* YLuZn17 (R3m, rhombohedral): AM05 volume of the conventional unit cell (hexagonal axes, Z = 3) 829.2 Å³
* AlLuO3 (P3m1, trigonal): GGA-PBE unit cell volume 60.95 Å³, number of atoms in the cell 5, volume per atom 12.19 Å³
* Na3CuGa4Si8O24 (P2, monoclinic): r²SCAN unit cell volume 417.6 Å³, number of atoms in the cell 40
* Pd3Se2 (R32): r²SCAN unit cell volume (hexagonal axes) 283.6 Å³, number of atoms in the cell 15
* TiCo2Si3 (P6/mmm): r²SCAN unit-cell volume (6 atoms) 73.68 Å³, volume per atom 12.28 Å³
* germanium diiodide (R-3m, rhombohedral): rev-vdW-DF2 cell volume V (hexagonal axes) 323.3 Å³, number of formula units Z 3, volume per atom 35.92 Å³
* Rb2Pd3Se4 (Fmmm, orthorhombic): HSEsol conventional cell volume 958.0 Å³, number of formula units Z 4
* Hf3TaRh (I4mm): GGA-PBEsol unit cell volume 186.7 Å³, number of formula units Z 2
* simple cubic tin: r2SCAN+rVV10 unit cell volume 28.06 Å³, number of atoms in the cell 1, volume per atom 28.06 Å³
* PdPb5Bi4 (I-4): r²SCAN conventional cell volume (Z = 4) 1246 Å³, volume per atom 31.14 Å³
* NaKSe (F-43m, cubic): HSE volume of the conventional unit cell 390.9 Å³, number of formula units Z 4
* HfZrNbN3 (P6_3mc, hexagonal): PET-OMat-S (machine-learned potential) unit cell volume 138.5 Å³, number of atoms in the cell 12, volume per atom 11.54 Å³
* LaYMn4Si4 (Cmmm, orthorhombic): HISS (remark: doubtful) unit cell volume 379.2 Å³, number of atoms in the cell 20
* ReRu2OsIr4 (Amm2, orthorhombic): r²SCAN unit-cell volume (Z = 2) 224.2 Å³
* SrGeP2 (I-42d): SevenNet-0+D3(BJ) (machine-learned potential) (remark: doubtful: it relaxed to a cell whose proportions differ from the given one's by over 8%) unit cell volume (16 atoms) 362.8 Å³
* Cs2Cd2Cl3I3 (P-4m2, tetragonal): GGA-PBEsol unit cell volume (10 atoms) 349.8 Å³
* FeMn (Pmma, orthorhombic): BEEF-vdW (remark: doubtful) volume of the unit cell (Z = 2) 41.92 Å³, volume per atom 10.48 Å³
* InGa3N3Sb (P3m1, trigonal): DFT-LDA unit-cell volume 121.1 Å³, number of atoms in the cell 8
* KNi4P2 (Cmmm, orthorhombic): r²SCAN unit cell volume 220.2 Å³, number of formula units Z 2, volume per atom 15.73 Å³
* In6AlAs7 (Cm, monoclinic): GGA-PBEsol unit-cell volume 765.7 Å³, number of atoms in the cell 28
* SrCaPb (F-43m, cubic): r²SCAN unit-cell volume (Z = 4) 480.5 Å³
* B2 RhY: DFT-LDA volume of the unit cell (2 atoms) 37.72 Å³, volume per atom 18.86 Å³
* Ga4Sb3As (I-42m): r²SCAN unit cell volume 435.4 Å³, number of atoms in the cell 16, volume per atom 27.21 Å³
* BaIr3Ga2 (P6/mmm, hexagonal): r²SCAN unit cell volume 110.2 Å³, number of atoms in the cell 6, volume per atom 18.36 Å³
* Sc3GaP4 (Cm, monoclinic): PET-MAD-S 1.6 (machine-learned potential) cell volume (16 atoms) 393.7 Å³, volume per atom 24.61 Å³
* Fe2CoNi3B6 (Amm2, orthorhombic): GGA-PBEsol volume of the unit cell 186.0 Å³, number of atoms in the cell 24
* Fe2Co3Pt3 (P4mm): GGA-PBEsol unit-cell volume (Z = 1) 100.3 Å³, volume per atom 12.54 Å³
* Fe3CoAl4 (P4/mmm, tetragonal): EAM (force field) volume of the unit cell 106.4 Å³, number of formula units Z 1
* Cd2STe (P3m1): PBEsol+D3(BJ) volume of the unit cell 227.1 Å³, number of formula units Z 2
* In2AlP3 (P3m1, trigonal): r2SCAN+rVV10 conventional cell volume (12 atoms) 284.6 Å³
* TiSi3O8 (P3m1): MACE-MPA-0 (machine-learned potential) conventional cell volume (12 atoms) 227.6 Å³, volume per atom 18.96 Å³
* Ti(SeO3)2 (Pa-3): HSE cell volume (36 atoms) 544.7 Å³, volume per atom 15.13 Å³